DFT results

Crystal; Symmetry; System; Theory; Harmonic heat capacity at 298 K by a learned potential [J/(mol K)]
AuScGeO5; Pmma; -; PET-MAD, harmonic, at constant volume, on a structure that the potential relaxed and DFT didn't; 148.8
PdSnGe; Pmn21; -; PET-MAD, harmonic, at constant volume, on a structure that the potential relaxed and DFT didn't; 72.3
tetragonal Ru₂SrO₄; I4₁/amd, tetragonal; -; PET-MAD, harmonic, at constant volume, on a structure that the potential relaxed and DFT didn't; 139.3
Ni7B; C2/m; -; PET-OMat, harmonic, at constant volume, on a structure that the potential relaxed and DFT didn't; 176.0
triclinic Bi₁₅SbO₂₄; P1, triclinic; -; a learned potential, harmonic, at constant volume, without any electrons' part, on a structure that the potential relaxed and DFT didn't; 824
MgSi2Se5; Pmma; -; PET-MAD, harmonic, at constant volume, on a structure that the potential relaxed and DFT didn't; 180.0
monoclinic ZnMg₁₁La; C2/m, monoclinic; element: La; a learned potential, harmonic, at constant volume, without any electrons' part, on a structure that the potential relaxed and DFT didn't; 306
trigonal BiAl₂Rh₂; P3̄m1, trigonal; -; PET-MAD, harmonic, at constant volume, on a structure that the potential relaxed and DFT didn't; 114.0
monoclinic V₁₆Ni₄CdCu₃O₄₈; C2, monoclinic; element: Cd; a learned potential, harmonic, at constant volume, without any electrons' part, on a structure that the potential relaxed and DFT didn't; 1310
orthorhombic HfYGe₂N₅; Pnma, orthorhombic; -; PET-MAD, harmonic, at constant volume, on a structure that the potential relaxed and DFT didn't; 162.0
cubic Fe₁₂Mn₁₇; I4̄3m, cubic; -; a learned potential, harmonic, at constant volume, without any electrons' part, on a structure that the potential relaxed and DFT didn't; 664
cubic PaBiK₂O₆; Fm3̄m, cubic; -; PET-MAD, harmonic, at constant volume, on a structure that the potential relaxed and DFT didn't; 211